First-principles data

crystal & space group & method & result \\
\hline
orthorhombic Mn₂SnS₄ & Imma, no. 74 & r2SCAN+SOC & magnetic anisotropy constant 0.12 MJ/m³; magnetic anisotropy energy 0.055 meV per magnetic atom \\
orthorhombic Sc₅TaCo₆ & Immm, no. 71 & r2SCAN+SOC & magnetic anisotropy constant 0.27 MJ/m³; magnetic anisotropy energy 0.052 meV per magnetic atom; spin magnetisation 0.17 T \\
rhombohedral ZnMn₃Cr₈S₁₆ & R3m, no. 160 & r2SCAN+SOC & magnetic anisotropy constant -0.0041 MJ/m³; magnetic anisotropy energy -0.0012 meV per magnetic atom; spin magnetisation 0.43 T \\
trigonal CsCrVCl₆ & P312, no. 149 & r2SCAN+SOC & magnetic anisotropy constant -0.020 MJ/m³; spin magnetisation 0.26 T \\